DFT results

tetragonal CuGeP2 in I-42d, no. 122 by DFT-r2SCAN -> occupied P 3p band center relative to the Fermi level -3.40 eV